PET-MAD-S 1.6 (machine-learned potential) gives AlTiCN in R3m a unit cell volume (hexagonal axes, Z = 3) of 111.6 Å³.
r2SCAN+D3(BJ) predicts that scandium indium aluminum nitride (Sc2InAl2N5) in R3m has a unit cell volume (hexagonal axes) of 308.2 Å³ and a number of formula units Z of 3.
PBE+D3 predicts that Ga4 Se1 Te3 in P3m1 has a unit cell volume of 236.7 Å³, a number of formula units Z of 1 and a volume per atom of 29.59 Å³.
r2SCAN+rVV10 predicts that intermetallic CePt4In in F-43m has a unit cell volume (Z = 4) of 437.1 Å³ and a volume per atom of 18.21 Å³.
PBEsol gives hexagonal-diamond Ge in P63/mmc a unit cell volume (4 atoms) of 91.03 Å³.
r2SCAN+rVV10 gives disilver dimolybdate in P2_1 a unit cell volume of 295.0 Å³ and a number of atoms in the cell of 22.
PET-OMat-S (machine-learned potential) gives C1 Ge1 Ru2 Tb1 in Cmcm a unit cell volume (20 atoms) of 316.4 Å³.
r2SCAN predicts that C1 Ca1 Cl1 Sc1 in P6_3mc has a unit cell volume of 157.3 Å³ and a number of atoms in the cell of 8.